Crystal & Symmetry & Functional & Result \\
\hline
BaPd2Zn9 & I41/amd & r²SCAN & single-crystal elastic constant C11 112 GPa; single-crystal elastic constant C12 81.4 GPa; single-crystal elastic constant C13 53.1 GPa; single-crystal elastic constant C33 142 GPa; single-crystal elastic constant C44 26.4 GPa; single-crystal elastic constant C66 25.2 GPa \\
monoclinic NaNd2IrO6 & P21/c & r²SCAN & single-crystal elastic constant C46 -2.3 GPa \\
monoclinic YInS3 & P21/m & r2SCAN+rVV10 & single-crystal elastic constant C46 7.7 GPa \\
YRhAl4 & Cmcm & r²SCAN & single-crystal elastic constant C44 51.9 GPa; single-crystal elastic constant C55 73.9 GPa; single-crystal elastic constant C66 57.6 GPa \\
orthorhombic Mg3ScS4 & Cmmm & r²SCAN & single-crystal elastic constant C11 143 GPa; single-crystal elastic constant C12 36.2 GPa; single-crystal elastic constant C13 49.4 GPa; single-crystal elastic constant C22 156 GPa; single-crystal elastic constant C23 35.1 GPa; single-crystal elastic constant C33 147 GPa \\
monoclinic C4H16In2N2S7Sb2 & C2/c & r2SCAN+rVV10 & single-crystal elastic constant C11 28.0 GPa; single-crystal elastic constant C12 7.9 GPa; single-crystal elastic constant C13 9.7 GPa; single-crystal elastic constant C22 47.9 GPa; single-crystal elastic constant C23 7.9 GPa; single-crystal elastic constant C33 23.0 GPa \\
Nb2NiGa3 & P63/mmc & r²SCAN & single-crystal elastic constant C11 309 GPa; single-crystal elastic constant C12 98.0 GPa; single-crystal elastic constant C13 110 GPa; single-crystal elastic constant C33 353 GPa; single-crystal elastic constant C44 111 GPa \\
tetragonal La2MgNi4Ge3 & P-4m2 & r²SCAN & single-crystal elastic constant C11 181 GPa; single-crystal elastic constant C12 47.7 GPa; single-crystal elastic constant C13 93.0 GPa; single-crystal elastic constant C33 143 GPa; single-crystal elastic constant C44 40.6 GPa; single-crystal elastic constant C66 25.8 GPa \\
tetragonal V2NiRu & P4/mmm & r²SCAN & single-crystal elastic constant C11 255 GPa; single-crystal elastic constant C12 181 GPa; single-crystal elastic constant C13 198 GPa; single-crystal elastic constant C33 328 GPa; single-crystal elastic constant C44 119 GPa; single-crystal elastic constant C66 132 GPa \\
monoclinic AgMnO2 & C2/m & r2SCAN+U & single-crystal elastic constant C11 136 GPa; single-crystal elastic constant C12 57.8 GPa; single-crystal elastic constant C13 72.3 GPa; single-crystal elastic constant C22 278 GPa; single-crystal elastic constant C23 87.8 GPa; single-crystal elastic constant C33 358 GPa \\
orthorhombic BaAg10Zn2 & Fmmm & r²SCAN & single-crystal elastic constant C44 38.8 GPa; single-crystal elastic constant C55 11.1 GPa; single-crystal elastic constant C66 10.4 GPa \\
monoclinic HgVTeO6 & C2/c & r²SCAN & single-crystal elastic constant C46 8.9 GPa \\
Ba3Al2GeSi & Imm2 & r²SCAN & single-crystal elastic constant C11 91.5 GPa; single-crystal elastic constant C12 14.2 GPa; single-crystal elastic constant C13 18.1 GPa; single-crystal elastic constant C22 67.3 GPa; single-crystal elastic constant C23 23.6 GPa; single-crystal elastic constant C33 61.9 GPa \\
orthorhombic BiCuSCl2 & Cmcm & r²SCAN & single-crystal elastic constant C44 24.1 GPa; single-crystal elastic constant C55 21.6 GPa; single-crystal elastic constant C66 23.0 GPa \\
monoclinic CuSc5S4 & C2/m & r²SCAN & single-crystal elastic constant C44 50.6 GPa; single-crystal elastic constant C55 60.4 GPa; single-crystal elastic constant C66 83.5 GPa; single-crystal elastic constant C15 -7.9 GPa; single-crystal elastic constant C25 -20.9 GPa; single-crystal elastic constant C35 21.3 GPa \\
BaMo2O5(SeO3)2 & Cmc21 & r²SCAN & single-crystal elastic constant C44 24.5 GPa; single-crystal elastic constant C55 39.7 GPa; single-crystal elastic constant C66 31.1 GPa \\
monoclinic Cr3Nb5Se20 & Pm & r2SCAN+rVV10 & single-crystal elastic constant C44 25.5 GPa; single-crystal elastic constant C55 18.3 GPa; single-crystal elastic constant C66 26.2 GPa; single-crystal elastic constant C15 8.5 GPa; single-crystal elastic constant C25 2.3 GPa; single-crystal elastic constant C35 9.3 GPa \\
monoclinic Zn2Si2AsP3 & C2 & r²SCAN & single-crystal elastic constant C46 0.5 GPa \\
monoclinic Sr2Al & C2/m & r²SCAN & single-crystal elastic constant C46 -3.1 GPa \\
Ag4Bi3InS8 & R-3m & r²SCAN & single-crystal elastic constant C11 107 GPa; single-crystal elastic constant C12 51.2 GPa; single-crystal elastic constant C13 51.7 GPa; single-crystal elastic constant C33 87.9 GPa; single-crystal elastic constant C44 6.1 GPa; single-crystal elastic constant C14 1.5 GPa \\
monoclinic BeCN2 & Cm & r2SCAN+rVV10 and r2SCAN & single-crystal elastic constant C46 -67.1 GPa \\
monoclinic Pd3Au2Zn4 & C2/m & r²SCAN & single-crystal elastic constant C44 58.8 GPa; single-crystal elastic constant C55 33.8 GPa; single-crystal elastic constant C66 65.5 GPa; single-crystal elastic constant C15 30.7 GPa; single-crystal elastic constant C25 -10.2 GPa; single-crystal elastic constant C35 -9.6 GPa \\
YbOs2 & P63/mmc & r²SCAN & single-crystal elastic constant C11 297 GPa; single-crystal elastic constant C12 195 GPa; single-crystal elastic constant C13 181 GPa; single-crystal elastic constant C33 255 GPa; single-crystal elastic constant C44 58.2 GPa \\
monoclinic Sc5GeS5 & C2/m & r²SCAN & single-crystal elastic constant C11 158 GPa; single-crystal elastic constant C12 30.8 GPa; single-crystal elastic constant C13 46.4 GPa; single-crystal elastic constant C22 205 GPa; single-crystal elastic constant C23 32.2 GPa; single-crystal elastic constant C33 171 GPa \\